Simulation summary

Q: What does r2SCAN give for BaPtSi2 (space group Pmmn)?
A: The states at Fermi level with spin-orbit coupling is 0.35 per eV per atom.

Q: What does r2SCAN give for Li2UNb3N6 (space group C2/m)?
A: The states at Fermi level with spin-orbit coupling is 0.28 per eV per atom.

Q: What does r2SCAN give for K4Au8Ga (space group C2/m)?
A: The states at Fermi level with spin-orbit coupling is 0.24 per eV per atom.

Q: What does r2SCAN give for ordered HfAs0.75P0.25 (space group P-3m1)?
A: The states at Fermi level with spin-orbit coupling is 0.24 per eV per atom.

Task: estimate the r2SCAN result for HfTi2Ag (space group P4/mmm).
Answer: states at Fermi level with spin-orbit coupling 0.77 per eV per atom

Q: What does r2SCAN give for La3Pt7Si4 (space group C2/m)?
A: The states at Fermi level with spin-orbit coupling is 0.35 per eV per atom and the cohesive energy with spin-orbit coupling is 5.77 eV/atom.

Task: estimate the r2SCAN result for CaPtAs (space group I4_1md).
Answer: states at Fermi level with spin-orbit coupling 0.37 per eV per atom

Q: What does r2SCAN give for MnPd9Te2 (space group P4/mmm)?
A: The states at Fermi level with spin-orbit coupling is 0.66 per eV per atom.

Task: estimate the r²SCAN+rVV10 result for Tl3Se2S (space group Immm).
Answer: states at Fermi level with spin-orbit coupling 0.38 per eV per atom

Q: What does r²SCAN+rVV10 give for Sb2AsTe (space group R-3m)?
A: The states at Fermi level with spin-orbit coupling is 0.60 per eV per atom.

Q: What does r2SCAN give for PdAuBi2 (space group P-3m1)?
A: The states at Fermi level with spin-orbit coupling is 0.41 per eV per atom.

Q: What does r2SCAN give for Hf2TaRu5Si2 (space group P4/mbm)?
A: The states at Fermi level with spin-orbit coupling is 0.34 per eV per atom and the cohesive energy with spin-orbit coupling is 6.71 eV/atom.

Task: estimate the r²SCAN+rVV10 result for BaLa4Te5 (space group C2/m).
Answer: states at Fermi level with spin-orbit coupling 0.60 per eV per atom

Task: estimate the r2SCAN result for ZnHf4N2S (space group P-6m2).
Answer: states at Fermi level with spin-orbit coupling 0.28 per eV per atom and cohesive energy with spin-orbit coupling 6.11 eV/atom

Q: What does r²SCAN+rVV10 give for La4Bi2AsN2 (space group C2/m)?
A: The states at Fermi level with spin-orbit coupling is 0.27 per eV per atom.

Q: What does r2SCAN give for BiGaAsO6 (space group P-31c)?
A: The states at Fermi level with spin-orbit coupling is 0.22 per eV per atom.

Task: estimate the r2SCAN result for Sc6Mg5Bi (space group Cmmm).
Answer: states at Fermi level with spin-orbit coupling 0.75 per eV per atom

Q: What does r2SCAN give for SrIr2Ga9 (space group P6/mmm)?
A: The states at Fermi level with spin-orbit coupling is 0.14 per eV per atom.

Task: estimate the r2SCAN result for Ca2AuZn (space group P2_1/m).
Answer: states at Fermi level with spin-orbit coupling 0.61 per eV per atom

Task: estimate the r2SCAN result for Mg3Pd4Sb (space group R-3m).
Answer: states at Fermi level with spin-orbit coupling 0.26 per eV per atom

Task: estimate the r2SCAN result for Cu5AuZnGa2 (space group Cmc2_1).
Answer: states at Fermi level with spin-orbit coupling 0.28 per eV per atom

Q: What does r2SCAN give for Sc2W3Si4 (space group Pnma)?
A: The states at Fermi level with spin-orbit coupling is 0.29 per eV per atom and the cohesive energy with spin-orbit coupling is 6.07 eV/atom.

Q: What does r²SCAN+rVV10 give for SbS (space group P-3m1)?
A: The states at Fermi level with spin-orbit coupling is 0.05 per eV per atom.

Q: What does r2SCAN give for TaVW (space group Imma)?
A: The states at Fermi level with spin-orbit coupling is 0.46 per eV per atom and the cohesive energy with spin-orbit coupling is 6.72 eV/atom.